Q: What does DFT-r2SCAN give for InPdPtZr in F-43m?
A: The K_0 is 165 GPa.

Task: estimate the DFT-r2SCAN result for TiZnAl2 in P4/mmm.
Answer: K_0 117 GPa

Task: estimate the DFT-r2SCAN result for CaPdCu2Ga4 in R-3m.
Answer: K_0 79 GPa

Q: What does DFT-HSE06 give for Ag2Na4ORb2S3 in Pm?
A: The K_0 is 18 GPa.

Task: estimate the DFT-r2SCAN result for Be3(AsO4)2·2H2O in C2/c.
Answer: K_0 47 GPa

Task: estimate the r2SCAN+U result for Bi2FeO6Sn in P21/c.
Answer: K_0 147 GPa

Q: What does DFT-r2SCAN give for MgOSc3 in Pm?
A: The K_0 is 63 GPa.

Q: What does DFT-r2SCAN give for RhRu3Si4Y2 in P-4m2?
A: The K_0 is 161 GPa.

Q: What does DFT-r2SCAN give for C3Mg2MnN6 in P63/mcm?
A: The K_0 is 105 GPa.

Task: estimate the DFT (LDA) result for Bi2Cs2K2Zn in R-3m.
Answer: K_0 15 GPa

Q: What does DFT-PBEsol give for In4NiPd5 in C2/m (cell parameters taken from NiAu5In4)?
A: The K_0 is 70 GPa.

Task: estimate the r2SCAN+D3(BJ) result for BiSF in P3m1.
Answer: K_0 47 GPa

Q: What does DFT-r2SCAN give for Ca2LaOSn in P4/mmm?
A: The K_0 is 64 GPa.

Q: What does r2SCAN+rVV10 give for Se8TaV3 in R-3m?
A: The K_0 is 36 GPa.

Q: What does DFT-r2SCAN give for CPbTi3 in Cmcm?
A: The K_0 is 129 GPa.

Q: What does r2SCAN+rVV10 give for As32Cd7Ge8HfIn16 in I-42m?
A: The K_0 is 61 GPa.

Q: What does DFT-r2SCAN give for Al5Ru in P-3m1?
A: The K_0 is 113 GPa.

Task: estimate the DFT-r2SCAN result for Al3Au2HfPtZr2 in Amm2.
Answer: K_0 155 GPa

Q: What does DFT-r2SCAN give for Ba4C2CuNaO10 in I-42m?
A: The K_0 is 76 GPa.

Task: estimate the PET-MAD-S 1.6 (machine-learned potential) result for Hf2GaC in R-3m.
Answer: K_0 137 GPa

Q: What does DFT-r2SCAN give for CuMg2Sc in I4/mmm?
A: The K_0 is 58 GPa.

Q: What does DFT-r2SCAN give for Al4AuCa2Pd in Amm2?
A: The K_0 is 63 GPa.

Task: estimate the DFT-r2SCAN result for CuRhZr2 in P21/m.
Answer: K_0 143 GPa

Q: What does r2SCAN+rVV10 give for Sc5SbTe4 in I4/m?
A: The K_0 is 70 GPa.

Q: What does DFT-r2SCAN give for Cu4Ga3MgY2 in P-4m2?
A: The K_0 is 92 GPa.

Q: What does DFT-PBEsol give for O8SSb6 in R-3?
A: The K_0 is 33 GPa.

Q: What does MACE-MPA-0 (machine-learned potential) give for Nb4Ni in C2/m?
A: The K_0 is 182 GPa.

Task: estimate the DFT-r2SCAN result for La2CuAu3Al4 in P-4m2.
Answer: K_0 101 GPa

Q: What does DFT-r2SCAN give for Ag2Cu3 in P4/m?
A: The K_0 is 131 GPa.

Task: estimate the DFT-r2SCAN result for TaN in P3m1.
Answer: K_0 360 GPa
Experiment gives TaN (phase not stated) a bulk modulus of 288 GPa.

Task: estimate the DFT-r2SCAN result for Hf3N8Y5 in R-3m.
Answer: K_0 209 GPa

Q: What does DFT-HSE06 give for NbAuAl in P63/mmc?
A: The K_0 is 172 GPa.